Computed values

PET-OMAD-S (machine-learned potential) run on chalcopyrite-type BeSiP2 finished: cell volume = 263.9 Å³, number of atoms in the cell = 16
r²SCAN+rVV10 run on Au3Ta [Pm-3m] finished: cell volume (4 atoms) = 70.24 Å³
r²SCAN+rVV10 run on PtCs2H6 [Fm-3m] finished: cell volume (Z = 4) = 697.0 Å³
DFT (r2SCAN) run on Al2FeMn [P4/mmm] finished: cell volume (Z = 1) = 53.44 Å³, volume per atom = 13.36 Å³
PET-OMat-S (machine-learned potential) run on stannite CZTS finished: cell volume (16 atoms) = 325.2 Å³
DFT (r2SCAN) run on CuErGe [P63/mmc] finished: cell volume = 112.3 Å³, number of atoms in the cell = 6
EAM (force field) run on Mo11Ti [Cmmm] finished: cell volume (Z = 2) = 378.1 Å³
DFT (r2SCAN) run on Sc6AlBi2 [P-62m] finished: cell volume (9 atoms) = 217.5 Å³
DFT (r2SCAN) run on Pd2BaGeAs [I4/mmm] finished: cell volume = 421.4 Å³, number of atoms in the cell = 20, volume per atom = 21.07 Å³
DFT (PBEsol) run on InPtZr [P63/mmc] finished: cell volume = 113.8 Å³, number of formula units Z = 2
DFT (PBE) run on Ga3CoNd5Er3 [P63mc] finished: cell volume (24 atoms) = 644.2 Å³, volume per atom = 26.84 Å³
DFT (PBEsol) run on Ni2RuTiSi8 [P2/m] finished: cell volume = 169.5 Å³, number of formula units Z = 1, volume per atom = 14.12 Å³
DFT (LDA) run on orthorhombic BeSiN2 [Pna21] finished: cell volume = 130.2 Å³, number of atoms in the cell = 16
hybrid DFT (HSE06) run on Pb5Cu4Y2 [I4/mmm] finished: cell volume (22 atoms) = 502.9 Å³
B3PW91 run on cadmium oxide [P3m1] finished: cell volume (12 atoms) = 199.5 Å³, volume per atom = 16.62 Å³
DFT (PBEsol) run on B7P2As3Sb2 [R3m] finished: cell volume (hexagonal axes) = 594.4 Å³, number of formula units Z = 3